Calculated properties

Within r2SCAN+D4, tetragonal Tl2Te5 [I4/m, no. 87] is found to have a unit cell volume (14 atoms) of 497.5 Å³.

trigonal Li2CrO2F [P-3m1, no. 164] was studied in r2SCAN+U, where its conventional cell volume equals 51.12 Å³ and its number of formula units Z equals 1.

Within DFT (PBEsol), monoclinic Ca3Hg2As4 [C2/m, no. 12] is found to have a cell volume V (18 atoms) of 415.7 Å³.

Within r2SCAN meta-GGA, hexagonal Ca2GaGe3 [P63/mmc, no. 194] is found to have a unit cell volume of 272.8 Å³ and a number of formula units Z of 2.

Within SCAN, α-titanium is found to have a unit cell volume (2 atoms) of 34.36 Å³.

orthorhombic W2MoSi6 [Immm, no. 71] was studied in DFT (PBE), where its unit-cell volume (Z = 2) equals 245.7 Å³.

monoclinic thallium tungstate [C2, no. 5] was studied in r2SCAN+rVV10, where its unit cell volume equals 525.8 Å³ and its number of atoms in the cell equals 28.

hexagonal Nb2Co12P7 [P-6, no. 174] was studied in r2SCAN meta-GGA, where its unit cell volume equals 234.8 Å³, its number of formula units Z equals 1 and its volume per atom equals 11.18 Å³.

tetragonal NaAgIn2S4 [I-4, no. 82] was studied in PBEsol+D3, where its cell volume (16 atoms) equals 396.5 Å³.

Within DFT (PBEsol), monoclinic PuGe2 [C2/c, no. 15] is found to have a unit cell volume of 245.4 Å³ and a number of atoms in the cell of 12.

NaH2I3 [Cmc21] was studied in r2SCAN+rVV10, where its unit-cell volume equals 742.1 Å³ and its number of formula units Z equals 4.

Within DFT (PBE), monoclinic Cs2SnPbCl3Br3 [Pm, no. 6] is found to have a volume of the unit cell of 384.9 Å³ and a number of atoms in the cell of 10.

orthorhombic ordered Ge0.25Sn0.625Si0.125 [Cmm2, no. 35] was studied in GFN1-xTB (tight binding) (remark: doubtful: it relaxed to a cell whose proportions differ from the given one's by over 8%), where its unit cell volume equals 483.3 Å³, its number of atoms in the cell equals 16 and its volume per atom equals 30.20 Å³.

Within r2SCAN meta-GGA, CdPb5S6 [C2/m] is found to have a conventional cell volume (24 atoms) of 615.3 Å³ and a volume per atom of 25.64 Å³.

Within TM, trigonal TaMo2SiC4 [P3m1, no. 156] is found to have a conventional cell volume (Z = 1) of 97.04 Å³.

Within SevenNet-0 (machine-learned potential), monoclinic Ba2SrSTeSe [Pm, no. 6] is found to have a cell volume V (Z = 2) of 434.6 Å³ and a volume per atom of 36.22 Å³.

Within r2SCAN meta-GGA, orthorhombic TiNb [Imma, no. 74] is found to have a cell volume V of 140.4 Å³ and a number of formula units Z of 4.

rhombohedral PtAlO2 [R-3m, no. 166] was studied in r2SCAN meta-GGA, where its cell volume (hexagonal axes, Z = 3) equals 124.4 Å³ and its volume per atom equals 10.37 Å³.

monoclinic Ga2B2AsBi3 [C2, no. 5] was studied in DFT-LDA, where its unit cell volume equals 360.5 Å³, its number of atoms in the cell equals 16 and its volume per atom equals 22.53 Å³.

Within r2SCAN meta-GGA, monoclinic Sr2Lu2Cu2Se3S3 [Cm, no. 8] is found to have a unit cell volume of 538.3 Å³ and a number of formula units Z of 2.

tetragonal Bi2TiAlO6 [P4/mmm, no. 123] was studied in DFT (PBE), where its unit cell volume equals 118.9 Å³ and its number of atoms in the cell equals 10.

Within DFT (PBE), LaScY2O6 [R3] is found to have a unit-cell volume (hexagonal axes, 30 atoms) of 441.3 Å³.

orthorhombic FeCoGe4 [Cmmm, no. 65] was studied in r2SCAN meta-GGA, where its volume of the conventional unit cell (Z = 2) equals 199.1 Å³ and its volume per atom equals 16.59 Å³.

Within rev-vdW-DF2, tetragonal LaAuSb2 [P4/nmm, no. 129] is found to have a volume of the conventional unit cell (8 atoms) of 208.4 Å³.

Within PET-OMat-S (machine-learned potential), tetragonal NbIrGe [P-42m, no. 111] is found to have a volume of the unit cell (12 atoms) of 224.4 Å³.

Within SG4, tetragonal CaAuCuGe2 [I-4m2, no. 119] is found to have a volume of the conventional unit cell of 184.9 Å³, a number of atoms in the cell of 10 and a volume per atom of 18.49 Å³.

Within r2SCAN meta-GGA, rhombohedral alite (tricalcium silicate) is found to have a unit cell volume (hexagonal axes, Z = 9) of 1103 Å³.

Within r2SCAN meta-GGA, Mo10B4AsP [I422] is found to have a volume of the unit cell (32 atoms) of 402.8 Å³.

Within DFT (PBE), rhombohedral Cs6CdP2Te [R-3m, no. 166] is found to have a unit cell volume (hexagonal axes, Z = 3) of 1526 Å³.

Within optB86b-vdW, tetragonal thallium monoselenide is found to have a volume of the unit cell of 455.7 Å³, a number of formula units Z of 8 and a volume per atom of 28.48 Å³.

Within r2SCAN meta-GGA, Fe5Ga [P-3m1] is found to have a volume of the conventional unit cell of 71.99 Å³ and a number of formula units Z of 1.

Within r2SCAN+rVV10, triclinic C14H7F4NO [P-1, no. 2] is found to have a cell volume of 522.2 Å³ and a number of atoms in the cell of 54.